Task: estimate the rev-vdW-DF2 result for SnCd₄SSe₄ (R3m).
Answer: unit-cell volume (hexagonal axes) 701.3 Å³ and number of formula units Z 3

Task: estimate the r²SCAN+rVV10 result for ZnInSbTe (Pmn2₁).
Answer: unit cell volume (Z = 2) 251.6 Å³ and volume per atom 31.45 Å³

Q: What does EAM (force field) give for CoPt₂Cu₃ (Cmcm)?
A: The unit cell volume (Z = 4) is 292.5 Å³.

Q: What does PBEsol give for ScBi₂S₄Cl (C2/m) (remark: doubtful: it relaxed to a cell whose proportions differ from the given one's by over 8%)?
A: The unit cell volume (16 atoms) is 355.6 Å³.

Q: What does r2SCAN give for MgCd₄S₂Te₃ (R3m)?
A: The cell volume (hexagonal axes, 30 atoms) is 920.6 Å³.

Q: What does PBE give for Hf₂TiMoN₄ (P4mm)?
A: The cell volume (8 atoms) is 87.30 Å³ and the volume per atom is 10.91 Å³.

Task: estimate the PBEsol result for Mg₄Pt₃Hg (P4/mmm).
Answer: cell volume V (Z = 1) 130.7 Å³

Task: estimate the PET-OMat-S+D3(BJ) (machine-learned potential) result for spinel Si₃N₄.
Answer: unit cell volume (Z = 8) 462.9 Å³

Task: estimate the r2SCAN result for V3Cr3Ge2 (Pmm2).
Answer: unit cell volume (8 atoms) 99.23 Å³ and volume per atom 12.40 Å³

Q: What does r2SCAN give for Ba4AlInSn2As2 (Pm)?
A: The unit-cell volume is 373.9 Å³ and the number of formula units Z is 1.

Q: What does r2SCAN give for Si3Ge5 (P-43m)?
A: The volume of the conventional unit cell is 173.3 Å³ and the number of formula units Z is 1.

Task: estimate the r2SCAN result for Sm3Co4Ge13 (Pm-3n).
Answer: unit cell volume (40 atoms) 678.8 Å³ and volume per atom 16.97 Å³